DFT results

Within DFT-PBEsol, ordered Sr0.5Ca0.5O (space group I41/amd) (ε = +3% along [110], all other strain components zero) is found to have a calculated E_g (direct) of 3.297 eV.

Within DFT-HSE06, MoCa2O5 (space group I4mm) is found to have a calculated E_g (direct) of 4.931 eV.

Hf2SnSiO8 (space group C2/m) was studied in B3LYP, where its calculated E_g (direct) equals 3.897 eV.

C2H8MgN2O4S2 (space group P21/c) was studied in HSE06+D3, where its calculated E_g (direct) equals 5.503 eV.

Within DFT-HSE06, Pb5GeO8 (space group P-1) (at the lattice parameters of SnPb5O8) is found to have a calculated E_g (direct) of 3.383 eV and a 50th-percentile optical transition energy of 6.468 eV.

Within DFT-HSE06, Sc2NaSbO6 (space group R3) is found to have a calculated E_g (direct) of 5.404 eV.

ordered Hf0.2Zr0.8S2 (space group C2/m) was studied in DFT-HSE06, where its calculated E_g (direct) equals 1.817 eV.

Within DFT-HSE06, Na6OTe2 (space group Fm-3m) is found to have a calculated E_g (direct) of 1.651 eV and a harmonic average of the effective mass of holes over crystal directions of 0.826 m₀.

Within DFT (LDA), CdNaBr3 (space group R-3) is found to have a calculated E_g (direct) of 2.975 eV.

Within r2SCAN+SOC, a (110) slab of Sn4CdTe5 (space group I4) (7.0 Å slab) is found to have a calculated E_g (direct) of 0.917 eV.

CdPb3SSe3 (space group Imm2) (+2% uniaxial strain parallel to [100]) was studied in M06-SX, where its calculated E_g (direct) equals 1.719 eV.

BaLi2Se2 (space group I4/mmm) (at the lattice parameters of Li2BaTe2) was studied in DFT-HSE06, where its calculated E_g (direct) equals 2.865 eV.

Within DFT (LDA), hawleyite (cadmium sulfide) (+4.5% [001]/[110] shear strain) is found to have a calculated E_g (direct) of 0.759 eV. In experiments on unstrained CdS (cubic, F-43m), the band gap is 2.5 eV (direct).

Within B3LYP, CH7N7O4 (space group Pc) is found to have a calculated E_g (direct) of 4.190 eV.

Hg3ZnTeSe3 (space group Cm) was studied in r2SCANh, where its calculated E_g (direct) equals 0.357 eV.

SrB2S4 (space group Cccm) was studied in DD-RSH-CAM, where its calculated E_g (direct) equals 4.094 eV.